{"formula": "(101̄)-oriented Mg₅ZnO₆ surface", "sg": "C2/m, no. 12", "case": "atoms: as cut", "xc": "G0W0 from r2SCAN, with the vacuum from r2SCAN", "E_vac − E_VBM at the G0W0 level [eV]": 6.49, "surface G0W0 electron affinity [eV]": -0.28}
{"formula": "(010)-oriented Mg₂CdS₃ surface", "sg": "Fdd2, no. 43", "xc": "band alignment in G0W0 (on r2SCAN's bands)", "E_vac − E_VBM at the G0W0 level [eV]": 7.87, "surface G0W0 electron affinity [eV]": 3.57, "E_CBM − E(H⁺/H₂) at pH 7 (G0W0, vacuum energy scale) [eV]": 0.46, "O₂/H₂O redox energy at pH 7 relative to the G0W0 quasiparticle VBM [eV]": 2.62, "min(HER margin, OER margin) at pH = 7 (G0W0, lowest-energy facet) [eV]": 0.46}